DFT results

formula	space group	functional	result
SrHgPaBr6	P-31c	r2SCAN+rVV10	E(VB) − E(VB−1) in the spin channel of the valence-band maximum 0.00 eV; energy distance to the opposite-spin VBM 0.50 eV
KCmSiSe<sub>4</sub>	P2<sub>1</sub>, no. 4	r2SCAN+rVV10	E(VB) − E(VB−1) in the spin channel of the valence-band maximum 0.01 eV
Ra2NpO2(PO4)2	C2/m	r2SCAN meta-GGA	E(VB) − E(VB−1) in the spin channel of the valence-band maximum 0.65 eV; energy distance to the opposite-spin VBM 0.66 eV
corkite (PbFe<sub>3</sub>PO<sub>14</sub>SH<sub>6</sub>)	-	r2SCAN+U	E(VB) − E(VB−1) in the spin channel of the valence-band maximum 0.04 eV
VNpRbO<sub>6</sub>	C2, no. 5	r2SCAN meta-GGA	E(VB) − E(VB−1) in the spin channel of the valence-band maximum 1.14 eV; energy distance to the opposite-spin VBM 0.88 eV
CaMn(PO₄)₂	#12	r2SCAN+U	E(VB) − E(VB−1) in the spin channel of the valence-band maximum 0.16 eV
CoAgCsCl<sub>4</sub>	P2<sub>1</sub>/m, no. 11	r2SCAN+U+rVV10	E(VB) − E(VB−1) in the spin channel of the valence-band maximum 0.00 eV
MnMgF<sub>4</sub>	P2<sub>1</sub>/c, no. 14	r2SCAN+U	E(VB) − E(VB−1) in the spin channel of the valence-band maximum 0.00 eV
PuNaCl<sub>6</sub>	P-31m, no. 162	r2SCAN+rVV10	E(VB) − E(VB−1) in the spin channel of the valence-band maximum 0.00 eV
TlSr2PuBr8	P2/m	r2SCAN+rVV10	E(VB) − E(VB−1) in the spin channel of the valence-band maximum 0.13 eV; energy distance to the opposite-spin VBM 0.65 eV
Co<sub>2</sub>CuCl<sub>6</sub>	C2/c, no. 15	r2SCAN+U+rVV10	E(VB) − E(VB−1) in the spin channel of the valence-band maximum 0.01 eV
InMnLaTe<sub>3</sub>	Pnma, no. 62	r2SCAN+rVV10	E(VB) − E(VB−1) in the spin channel of the valence-band maximum 0.00 eV
Li3Ru2O6	C2/m	r2SCAN meta-GGA	E(VB) − E(VB−1) in the spin channel of the valence-band maximum 0.37 eV